DD-RSH-CAM predicts that a vanadium-on-Ga substitution in monoclinic Ga2GeNa2O6 (C2/m, no. 12) has a trap depth E_c − E_t (+2/+1) of 6.33 eV, a trap level E_t − E_v (+1/0) of 3.18 eV, a donor ionization energy (+1/0) of 3.99 eV and an acceptor ionization energy (0/-1) of 5.95 eV.